First-principles data

Ru1 Ta3 W2 (space group P3m1, #156) by MS2 → cell volume (6 atoms) 96.72 Å³, volume per atom 16.12 Å³
Al1 Ga1 Nb2 (space group Fdd2, #43) by MACE-MPA-0 (machine-learned potential) → cell volume 531.5 Å³, number of formula units Z 8
Si3Ge5 (space group P-43m) by r2SCAN → cell volume (8 atoms) 173.4 Å³, volume per atom 21.67 Å³
ZB InP by HSEsol → cell volume 200.4 Å³, number of atoms in the cell 8, volume per atom 25.05 Å³
Hg2 O7 Ta2 (space group Imma, #74) by r2SCAN → cell volume (44 atoms) 576.4 Å³, volume per atom 13.10 Å³
Bi2 Fe1 O14 Os3 (space group C2/m, #12) by r2SCAN → cell volume 520.4 Å³, number of formula units Z 2
GaB2 (space group P6/mmm) by LDA → cell volume (3 atoms) 27.29 Å³
UZn2P2O10 (space group C2/m) by PBEsol → cell volume (30 atoms) 383.0 Å³